First-principles data

| Formula | Space group | Method | Result |
|---|---|---|---|
| CdCl2 | I-42d, no. 122 | DFT (PBEsol) | unit cell volume (12 atoms) 355.0 Å³; volume per atom 29.58 Å³ |
| TiWFe3Be | P63mc, no. 186 | DFT (PBEsol) | unit cell volume 138.4 Å³; number of formula units Z 2 |
| KSrMg4 | F-43m, no. 216 | r2SCAN meta-GGA | unit cell volume (Z = 4) 777.0 Å³; volume per atom 32.38 Å³ |
| Mg3Cd4SeTe6 | Cm, no. 8 | DFT (PBEsol) | volume of the unit cell (Z = 2) 914.2 Å³ |
| KCa2CuO2Cl3 | P4/nmm, no. 129 | r2SCAN meta-GGA | unit cell volume 362.9 Å³; number of atoms in the cell 18 |
| CuAl2O4 | P42/mcm, no. 132 | r2SCAN+U+rVV10 | volume of the conventional unit cell (14 atoms) 162.0 Å³; volume per atom 11.57 Å³ |
| LaAlCN2O2 | P3m1, no. 156 | DFT (PBEsol) | cell volume 91.16 Å³; number of formula units Z 1 |
| TaW3Ir2 | Cmmm, no. 65 | r2SCAN meta-GGA | unit-cell volume 187.9 Å³; number of atoms in the cell 12 |
| C14H12CdO7 | Ima2, no. 46 | r2SCAN+rVV10 | unit-cell volume 1334 Å³; number of atoms in the cell 136 |
| Rb2LiPbCl5 | Cmc21, no. 36 | r2SCAN+rVV10 | conventional cell volume 1040 Å³; number of atoms in the cell 36 |
| ZrSc2Pt3Pd3In3 | Imm2 | r2SCAN meta-GGA | cell volume V 422.9 Å³; number of formula units Z 2 |
| RbAu2PS4 | I222, no. 23 | HSE06 hybrid DFT | conventional cell volume 443.1 Å³; number of formula units Z 2; volume per atom 27.69 Å³ |